First-principles data

Calculations on monoclinic lanthanum yttrium indium telluride La₂YIn₃Te₆ (C2/m, #12) with r2SCAN+rVV10 shifted to the HSE06 gap yield a refractive index n (λ → ∞) of 3.13, an ion-clamped dielectric constant of 9.83, a refractive index n (λ = 589 nm) of 3.82, a long-wavelength birefringence of 0.132, an optical anisotropy Δn (589 nm) of 0.281 and a photon energy hν at the 1 per micron onset of direct absorption of 1.81 eV.
With r2SCAN+U, we obtain for O 1s in orthorhombic magnesium vanadium oxide MgV₂O₅ (Cmcm, #63) a BE relative to the VBM of 529.79 eV.
Calculations on orthorhombic barium silver selenide BaAg₅Se₄ (Immm, #71) with r2SCAN+rVV10 yield a silver 4d density of states at the Fermi energy per eV per silver atom of 0.18, a barium 5d density of states at the Fermi energy per eV per barium atom of 0.14 and a selenium 4p density of states at the Fermi energy per eV per selenium atom of 0.68.
Calculations on orthorhombic rubidium cerium niobium oxide Rb₂CeNb₂O₇ (Cmcm, #63) with r2SCAN+U yield a mean Bader effective charge QB of Rb of 0.85 e, a mean Bader effective charge QB of Ce of 2.14 e, a mean Bader effective charge QB of Nb of 2.66 e and a mean Bader effective charge QB of O of -1.31 e.
Calculations on conduction electrons in triclinic Cd₂B₂O₅ (P1̄, #2) with HSE06 + SOC yield a peak thermoelectric power factor per relaxation time at 300 K of 2.8 ×10¹⁰ W/(m K² s), a peak thermoelectric power factor per relaxation time at 600 K of 7.7 ×10¹⁰ W/(m K² s) and a peak thermoelectric power factor per relaxation time at 900 K of 14 ×10¹⁰ W/(m K² s).
With HSEsol+SOC, we obtain for rhombohedral Zr₂NbMo₃ intermetallic (R3̄m, #166) a calculated band gap of 0.00 eV.
Calculations on rhombohedral Rb₄La₃SbS₈ (R3̄m, #166) with DFT-HSE06 yield a bandgap calculated with spin–orbit coupling (SOC) of 2.83 eV.
Calculations on amorphous Hf₂₅Ti₈.₃O₆₆.₇ with r2SCAN+rVV10 (remark: a learned potential made the glass) yield a harmonic phonon specific heat at 500 K of 0.374 kJ/(kg K) and a harmonic phonon specific heat at 600 K of 0.387 kJ/(kg K).
Calculations on tetragonal MgAg₂Zn intermetallic (P4/mmm, #123) with DFT-PBEsol yield a calculated band gap of 0.00 eV.
Calculations on Gd2NCl3 (Pbcn) with DFT-r2SCAN yield a max. atomic-sphere spin moment ms of 6.85 Bohr magnetons, an average spin splitting in the highest 1 eV of occupied states of 0.014 eV, a mean spin splitting ⟨ΔEs⟩ of the empty bands (lowest 1 eV) of 0.003 eV and an energy by which the best altermagnetic configuration is favored over the best non-altermagnetic one of 0.0 meV per magnetic atom.
Calculations on SrPd6Sb4 (P-6m2) with DFT-r2SCAN yield a palladium 4d occupation number per atom of 9.4, a Pd 4d-band center vs. EF (occupied states) of -3.29 eV, an antimony 5s occupation number per atom of 1.6, a Sb 5s-band center vs. EF (occupied states) of -10.05 eV, an antimony 5p occupation number per atom of 3.5 and a Sb 5p-band center vs. EF (occupied states) of -3.85 eV.
Calculations on double perovskite NiMnSc₂O₆ with r2SCAN+U yield a one-dimensional rms displacement of Ni atoms at 0 K of 0.037 Å, a one-dimensional rms displacement of Mn atoms at 0 K of 0.034 Å, a one-dimensional rms displacement of Sc atoms at 0 K of 0.042 Å and a one-dimensional rms displacement of O atoms at 0 K of 0.054 Å.